DFT results

Q: What does r2SCAN with HSE06 band edges give for a F_O center in Ag2(NO3)Br (space group Pnma, #62) (Wyckoff position 4c at (0.29, 0.25, 0.71)) (remark: By its imaginary polar vibration the perfect crystal would distort at 0 K, and these numbers are for the undistorted form)?
A: The unpaired electrons (charge +1) is 0.00, the unpaired electrons (charge 0) is 1 and the unpaired electrons (charge -1) is 0.00.

Q: What does r2SCAN with HSE06 band edges give for a C_P center in BaGe2P2 (space group P42mc, #105)?
A: The unpaired electrons (charge 0) is 1 and the unpaired electrons (charge -1) is 0.00.

Task: estimate the r2SCAN with HSE06 band edges result for a Ga_Cu center in CuGaSeS (space group I212121, #24).
Answer: unpaired electrons (charge +2) 0.00, unpaired electrons (charge +1) 1 and unpaired electrons (charge 0) 0.00

Q: What does r2SCAN with HSE06 band edges give for Ga on Se's site in beta-Ga2Se3 (space group Cc) (site 4a at 0.13 0.41 0.36) (remark: further charges may be stable)?
A: The unpaired electrons (charge +3) is 0.00, the unpaired electrons (charge +1) is 0.00, the unpaired electrons (charge 0) is 1 and the unpaired electrons (charge -1) is 0.00.

Q: What does r2SCAN with HSE06 band edges give for O on N's site in BeCN2 (space group I-4m2)?
A: The unpaired electrons (charge +1) is 0.00, the unpaired electrons (charge -1) is 0.00, the unpaired electrons (charge -2) is 1 and the unpaired electrons (charge -3) is 0.00.

Q: What does r2SCAN with HSE06 band edges give for a Mo_Ta center in CsTa3O6(SeO3)2 (space group P-3m1, #164) (crystallographic site 2d, x/a = 1/3, y/b = 2/3, z/c = 0.3) (remark: further charges may be stable)?
A: The unpaired electrons (charge +1) is 0.00 and the unpaired electrons (charge -2) is 3.

Task: estimate the r2SCAN with HSE06 band edges result for a Ni_Ga center in rhombohedral perovskite LaGaO3 (remark: further charges may be stable).
Answer: unpaired electrons (charge +3) 0.00, unpaired electrons (charge +1) 0.00, unpaired electrons (charge 0) 1, unpaired electrons (charge -1) 2 and unpaired electrons (charge -3) 0.00

Q: What does r2SCAN with HSE06 band edges give for a Se_P center in BaP8 (space group P-1, #2) (on the 2i (0.1, 0.38, 0.67) site)?
A: The unpaired electrons (charge +1) is 0.00, the unpaired electrons (charge 0) is 1 and the unpaired electrons (charge -1) is 0.00.

Q: What does r2SCAN with HSE06 band edges give for a Ni_Cd center in Cd3BeS4 (space group P-43m, #215)?
A: The unpaired electrons (charge +1) is 3, the unpaired electrons (charge 0) is 2 and the unpaired electrons (charge -1) is 1.

Q: What does r2SCAN+rVV10 with HSE06 band edges give for a F_Se center in 3R-MoSeS?
A: The unpaired electrons (charge +1) is 0.00, the unpaired electrons (charge 0) is 1 and the unpaired electrons (charge -1) is 0.00.

Task: estimate the r2SCAN with HSE06 band edges result for an O_i center in PbTi2O6 (space group C2/m, #12).
Answer: unpaired electrons (charge +4) 0.00, unpaired electrons (charge +3) 1, unpaired electrons (charge +2) 0.00, unpaired electrons (charge +1) 1 and unpaired electrons (charge 0) 0.00

Task: estimate the r2SCAN with HSE06 band edges result for a Cl_O center in orthorhombic Y2TiO5 (Wyckoff position 4c at (0.49, 0.25, 0.11)) (remark: further charges may be stable).
Answer: unpaired electrons (charge +1) 0.00 and unpaired electrons (charge 0) 1

Q: What does r2SCAN with HSE06 band edges give for a Mg_Te center in MgTeO4 (space group P2/c, #13) (remark: further charges may be stable)?
A: The unpaired electrons (charge 0) is 0.00, the unpaired electrons (charge -1) is 1 and the unpaired electrons (charge -2) is 2.

Q: What does r2SCAN with HSE06 band edges give for Si on V's site in brannerite-type MgV2O6 (space group C2/m)?
A: The unpaired electrons (charge +2) is 1, the unpaired electrons (charge +1) is 0.00, the unpaired electrons (charge 0) is 1 and the unpaired electrons (charge -1) is 0.00.

Task: estimate the r2SCAN with HSE06 band edges result for a Pt_Ba center in BaSm2PtO5 (space group P4/mbm, #127).
Answer: unpaired electrons (charge +1) 1, unpaired electrons (charge -1) 1 and unpaired electrons (charge -2) 0.00

Q: What does r2SCAN+rVV10 with HSE06 band edges give for Sn on In's site in AgMg2InSe4 (space group Cm) (remark: further charges may be stable)?
A: The unpaired electrons (charge +1) is 0.00 and the unpaired electrons (charge 0) is 1.